Compound; Symmetry; Method; Result
Cu₂Ni₃Sc₄; C2/m; r²SCAN; worst-axis resistivity scaling figure of merit ρ_0 × λ 17.5 ×10⁻¹⁶ Ω m²
Al₇Ga₄Y₃; C2/m; r²SCAN; worst-axis resistivity scaling figure of merit ρ_0 × λ 26.2 ×10⁻¹⁶ Ω m²
AlBaBi₂; Cmcm; r²SCAN+rVV10; worst-axis resistivity scaling figure of merit ρ_0 × λ 138 ×10⁻¹⁶ Ω m²
Ga₅Pd₃Sr₂; Ibam; r²SCAN; worst-axis resistivity scaling figure of merit ρ_0 × λ 33.9 ×10⁻¹⁶ Ω m²
As₂CaCuSr; Cmc2₁; r²SCAN; worst-axis resistivity scaling figure of merit ρ_0 × λ 56.0 ×10⁻¹⁶ Ω m²
Ta4GaC2; Cmcm; r²SCAN; worst-axis resistivity scaling figure of merit ρ_0 × λ 28.8 ×10⁻¹⁶ Ω m²
CaZn₆; Pnma; r²SCAN; worst-axis resistivity scaling figure of merit ρ_0 × λ 34.0 ×10⁻¹⁶ Ω m²
B₂Ru₅Ta₃; P4/mbm; r²SCAN; worst-axis resistivity scaling figure of merit ρ_0 × λ 249 ×10⁻¹⁶ Ω m²
IrMg₆Zn₅; P2/m; r²SCAN; worst-axis resistivity scaling figure of merit ρ_0 × λ 23.2 ×10⁻¹⁶ Ω m²
Ni₂Rh₇Ru₂; P-1; r²SCAN; "worst-axis resistivity scaling figure of merit ρ_0 × λ 9.72 ×10⁻¹⁶ Ω m²; current spin polarization -26 %"
Ir₃Nb₂Ni₃; Pmmm; r²SCAN; worst-axis resistivity scaling figure of merit ρ_0 × λ 20.5 ×10⁻¹⁶ Ω m²
Cs2Rb3IrO6; C2/m; r²SCAN; "worst-axis resistivity scaling figure of merit ρ_0 × λ 166 ×10⁻¹⁶ Ω m²; current spin polarization 100 %"
Ca3NiCu2Al6; R-3m; r²SCAN; worst-axis resistivity scaling figure of merit ρ_0 × λ 21.7 ×10⁻¹⁶ Ω m²
In₄Mg₃Sn₄; C2/m; r²SCAN; worst-axis resistivity scaling figure of merit ρ_0 × λ 17.4 ×10⁻¹⁶ Ω m²
Ga12Al6Ge; R-3; r²SCAN; worst-axis resistivity scaling figure of merit ρ_0 × λ 11.4 ×10⁻¹⁶ Ω m²
GePt₂Sc; P6₃/mmc; r²SCAN; worst-axis resistivity scaling figure of merit ρ_0 × λ 49.7 ×10⁻¹⁶ Ω m²